First-principles data

Formula & Space group & Theory & Remark & Result \\
\hline
Co₇Ir & Fm3̄m & LDA & - & magnetic moment per formula unit 10.76 μB \\
MgO₃V & R3̄ & HSE06 & - & magnetic moment per formula unit 0.00 μB \\
LuAsS & Pnma & PBE & - & total magnetic moment per formula unit 0.00 μB \\
perovskite LaO₃Rh & - & r2SCAN & - & total spin moment 0.00 μB per formula unit \\
C₃NTi₄ & R3̄m & r2SCAN & - & magnetic moment per formula unit 0.00 μB \\
Co₃Sn₂Ti₂ & R3m & r2SCAN & the magnetic order is undecided & total magnetic moment 0.00 μB/formula unit \\
AlN & F-43m & r²SCAN+rVV10 & - & magnetic moment 0.00 μB per formula unit \\
MnPtSb & F-43m & r2SCAN & - & magnetic moment per formula unit 4.16 μB \\
Cs3TlLa4Ta4WO21 & Pm & PBEsol & - & net magnetic moment 0.00 μB per formula unit \\
CdSbAs & I212121 & r2SCAN & - & M_tot per f.u. 0.00 Bohr magnetons \\
Mn₂O₄Si & Fddd & r²SCAN+U & - & net moment per formula unit 0.00 μB \\
rosiaite-type CaO₆Sb₂ & - & r2SCAN & - & total spin moment 0.00 μB/formula unit \\
Cd₂HgSSe₂ & Cmc2₁ & r²SCAN+rVV10 & - & magnetic moment 0.00 μB/formula unit \\
L12 Fe₃Pd & Pm3̄m & r2SCAN & - & magnetic moment 9.19 μB per formula unit \\
Mo₂O₈Si & C222₁ & r²SCAN+rVV10 & - & magnetic moment 0.00 μB per formula unit \\
CaNiO₈Sc₄ & R3m & r²SCAN+U & - & total magnetic moment per formula unit 0.00 μB \\
FeRu & R3̄m & vdW-DF2 & not the ground state & total magnetic moment per formula unit 2.12 μB \\
Cs2Tl2V2O7 & R-3m & r2SCAN & - & total spin moment 0.00 μB/formula unit \\
Mo₂Si₃Ti₃ & Amm2 & r2SCAN & the magnetic order is undecided & magnetic moment per formula unit 0.38 μB \\
CuGaO2 & P3m1 & PBE & - & M_tot per f.u. 0.17 Bohr magnetons \\
FeNi₂Pt & P2/m & LDA (VWN) & another spin order may be lower & total spin moment 4.43 μB per formula unit \\
beta-Mg₂Si & - & r²SCAN+rVV10 & - & magnetic moment per formula unit 0.00 μB \\
KTiNi5As2 & P4/mmm & r2SCAN & - & total magnetic moment per formula unit 0.00 μB \\
ClIPb & Pnma & r2SCAN & - & magnetic moment per formula unit 0.00 μB \\